cubic MgS (magnesium sulfide) (space group F-43m), temperature: 300, grain: 20
functional: Boltzmann equation in PET-MAD, on a structure that the potential relaxed and DFT didn't
orientationally averaged lattice thermal conductivity κ_lat with grain-boundary scattering (d = 20 nm, T = 300 K, ML potential, BTE): 10.74 W/m·K